C39H32CuIOP2 in P1 by r2SCAN+rVV10 -> nearest neighbours (H–C) 1.08 Å, nearest neighbours (C–O) 1.37 Å, nearest neighbours (C–C) 1.39 Å, nearest neighbours (C–P) 1.81 Å, nearest neighbours (Cu–P) 2.21 Å, nearest neighbours (Cu–I) 2.51 Å
TiRhZn4 in F-43m by r²SCAN -> nearest neighbours (Zn–Zn) 2.44 Å, nearest neighbours (Rh–Zn) 2.87 Å, nearest neighbours (Ti–Zn) 2.87 Å
ordered Sr0.5Ca0.5MgAu2 in R-3m by r²SCAN -> nearest neighbours (Mg–Au) 2.76 Å, nearest neighbours (Ca–Au) 3.02 Å, nearest neighbours (Sr–Au) 3.26 Å
Pt2AcSr in Amm2 by r²SCAN -> nearest neighbours (Pt–Pt) 2.94 Å, nearest neighbours (Ac–Pt) 3.15 Å, nearest neighbours (Sr–Pt) 3.15 Å
Zn2BaLi2Si2 in R-3m by r²SCAN -> nearest neighbours (Zn–Si) 2.47 Å, nearest neighbours (Li–Zn) 2.71 Å, nearest neighbours (Ba–Si) 3.45 Å
SrMnPoO6 in P312 by r²SCAN -> nearest neighbours (Mn–O) 1.90 Å, nearest neighbours (Po–O) 2.05 Å, nearest neighbours (Sr–O) 2.54 Å
SrCo3B2 in P6/mmm by r²SCAN -> nearest neighbours (Co–B) 2.06 Å, nearest neighbours (Sr–Sr) 2.76 Å
GaCu3 in Imm2 by r²SCAN -> nearest neighbours (Cu–Cu) 2.54 Å, nearest neighbours (Cu–Ga) 2.54 Å
SnTeSe in C2/m by r2SCAN+rVV10 -> nearest neighbours (Sn–Se) 2.71 Å, nearest neighbours (Sn–Te) 2.93 Å
IF7 in Aea2 by r2SCAN+rVV10 -> nearest neighbours (I–F) 1.82 Å
AlZnCa in Pnma by r²SCAN -> nearest neighbours (Zn–Al) 2.62 Å, nearest neighbours (Ca–Zn) 3.11 Å
AmKAsS4 in P21/m by r2SCAN+rVV10 -> nearest neighbours (As–S) 2.17 Å, nearest neighbours (Am–S) 2.92 Å, nearest neighbours (K–S) 3.20 Å
MnTlBr2F in P4/mmm by r2SCAN+U+rVV10 -> nearest neighbours (Mn–F) 2.01 Å, nearest neighbours (Mn–Br) 2.73 Å, nearest neighbours (Tl–Br) 3.39 Å
PuOCl in R-3m by r2SCAN+rVV10 -> nearest neighbours (Pu–O) 2.34 Å, nearest neighbours (Pu–Cl) 2.86 Å
MgZr5Zn6 in Immm by r²SCAN -> nearest neighbours (Zr–Zn) 2.82 Å, nearest neighbours (Mg–Zn) 2.83 Å
VNb4O12 in P1 by r2SCAN+U -> nearest neighbours (V–O) 1.77 Å, nearest neighbours (Nb–O) 1.80 Å